Computed values

Q: What does PET-MAD, harmonic, on a structure that the potential relaxed and DFT didn't give for Au3SbSe4 (P-1)?
A: The first phononic band gap edge ratio from a machine-learned interatomic potential (upper/lower, 1 when there is no gap) is 1.17, the ZPE (MLIP) is 22.3 meV/atom and the vibrational entropy at 298 K from a machine-learning potential is 358.4 J/(mol K).

Task: estimate the a learned potential, harmonic, on a structure that the potential relaxed and DFT didn't result for orthorhombic HfSnO3 (Pbam).
Answer: first phononic band gap edge ratio from a machine-learned interatomic potential (upper/lower, 1 when there is no gap) 1.03, ZPE (MLIP) 54.3 meV/atom and vibrational entropy at 298 K from a machine-learning potential 125.5 J/(mol K)